DFT results

Formula; Symmetry; Functional; Remark; Result
Sc2Hf3C4B; R3m; GGA-PBEsol; -; "cell volume V (hexagonal axes, 30 atoms) 380.0 Å³; volume per atom 12.67 Å³"
Al4CuNi2; R-3m; HSE; -; "unit-cell volume (hexagonal axes) 312.5 Å³; number of formula units Z 3; volume per atom 14.88 Å³"
Mg5BeNiO8; Immm; HSE12; -; "unit cell volume 271.3 Å³; number of atoms in the cell 30; volume per atom 9.042 Å³"
Nb8TaTi2; C2/m; r²SCAN; -; unit-cell volume (22 atoms) 392.5 Å³
C13H10N4Se5; C2; r2SCAN+D3(BJ); doubtful: the cells may differ in a second way, such as a distortion that only some of them made, so their differences needn't come from the stated change; unit cell volume (64 atoms) 798.3 Å³
AlO6Sb2Sc; R3m; HSE; -; "unit-cell volume (hexagonal axes) 391.1 Å³; number of atoms in the cell 30"
C2SiW; P3m1; GGA-PBEsol; -; "volume of the unit cell (8 atoms) 91.83 Å³; volume per atom 11.48 Å³"
HfMoN2Zr; Cm; GGA-PBEsol; -; "unit-cell volume (Z = 4) 256.2 Å³; volume per atom 12.81 Å³"